DFT results

At the r2SCAN+rVV10 level, Cs2BeTiS4 (Fddd) shows a unit-cell volume (64 atoms) of 1860 Å³ and a volume per atom of 29.07 Å³.
At the r2SCAN+rVV10 level, MgZrNi2Bi2 (I-42d) shows a unit-cell volume (Z = 4) of 475.3 Å³.
At the r2SCAN level, full-Heusler Fe2MnGe shows a unit-cell volume of 193.8 Å³ and a number of formula units Z of 4.
According to rev-vdW-DF2, Ge2SeS (Pmc21) has a unit-cell volume of 177.9 Å³ and a number of formula units Z of 2.
At the LDA level, InAlAsBi (P2221) shows a unit-cell volume (8 atoms) of 233.7 Å³.
According to LDA, Rh2NiPtPb8 (P422) has a unit-cell volume (12 atoms) of 255.2 Å³.
At the HSE06 level, tetragonal scheelite bismuth orthovanadate (I41/a) shows a unit-cell volume (24 atoms) of 303.7 Å³.
At the r2SCAN level, Ni2Se (Cmcm) shows a unit-cell volume of 192.4 Å³, a number of atoms in the cell of 12 and a volume per atom of 16.03 Å³.
At the PBE+D3(BJ) level, Hf2VSe6 (C2/m) shows a unit-cell volume of 402.6 Å³, a number of formula units Z of 2 and a volume per atom of 22.37 Å³.
According to HSE06, Ag2ZnSiSSe3 (Cc) has a unit-cell volume of 752.7 Å³ and a number of atoms in the cell of 32.
At the r2SCAN level, Ti5Al11 (I-4m2) shows a unit-cell volume (Z = 2) of 500.8 Å³.
At the r2SCAN level, NaNbS6 (Cc) shows a unit-cell volume (Z = 4) of 693.1 Å³ and a volume per atom of 21.66 Å³.
At the r2SCAN+D4 level, C9H3Cl2NO2S (C2/c) shows a unit-cell volume of 1873 Å³ and a number of formula units Z of 8.
At the r2SCAN level, half-Heusler LuNiSb shows a unit-cell volume (12 atoms) of 242.2 Å³ and a volume per atom of 20.18 Å³.
At the r2SCAN level, Sr2ScNbO6 (C2/m) shows a unit-cell volume (Z = 2) of 262.1 Å³.
According to PET-OMat-S (machine-learned potential), TaMoSi2C4 (P3m1) has a unit-cell volume of 192.2 Å³ and a number of formula units Z of 2.
According to r2SCAN, IrAg7 (Fm-3m) has a unit-cell volume (Z = 4) of 535.7 Å³.
At the r2SCAN+rVV10 level, Cu2BeI4 (I41/a) shows a unit-cell volume of 904.1 Å³, a number of formula units Z of 4 and a volume per atom of 32.29 Å³.
According to PBEsol, BaAcO2I (I4mm) has a unit-cell volume of 262.3 Å³ and a number of formula units Z of 2.
According to PET-OMAD-S (machine-learned potential), In3GaAs3P (P4/mmm) has a unit-cell volume of 169.0 Å³, a number of atoms in the cell of 8 and a volume per atom of 21.12 Å³.
According to r2SCAN+rVV10, AlPd2Cu (Fm-3m) has a unit-cell volume of 215.0 Å³, a number of formula units Z of 4 and a volume per atom of 13.44 Å³.
According to PBEsol, RhPdNi2Ga2 (P4mm) has a unit-cell volume (6 atoms) of 78.20 Å³.
At the r2SCAN+rVV10 level, Sb3Te5 (I4/mmm) shows a unit-cell volume of 500.0 Å³ and a number of formula units Z of 2.
At the PBE level, B2 thallous chloride shows a unit-cell volume (2 atoms) of 59.32 Å³.
According to r2SCAN+SOC, AuSn (I4/mmm) has a unit-cell volume of 91.37 Å³ and a number of formula units Z of 2.
At the rSCAN level, Li3TaTe4 (P-43m) shows a unit-cell volume (8 atoms) of 295.2 Å³.
At the HSE06 level, Rb4Fe3Cl12 (I4/mmm) shows a unit-cell volume (Z = 2) of 1037 Å³.
According to PET-MAD-S 1.6 (machine-learned potential), GaAlTe3 (C2/m) has a unit-cell volume (20 atoms) of 582.0 Å³ and a volume per atom of 29.10 Å³.
According to HSE06, Sr2HgMoO6 (I4/m) has a unit-cell volume of 278.4 Å³, a number of atoms in the cell of 20 and a volume per atom of 13.92 Å³.
At the r2SCAN level, Sr2EuReO6 (C2/m) shows a unit-cell volume of 287.4 Å³, a number of atoms in the cell of 20 and a volume per atom of 14.37 Å³.
According to HSE03, TaNbZn2 (P4mm) has a unit-cell volume of 67.96 Å³, a number of atoms in the cell of 4 and a volume per atom of 16.99 Å³.
According to r2SCAN, Ta2MoIr (Fm-3m) has a unit-cell volume (16 atoms) of 260.2 Å³.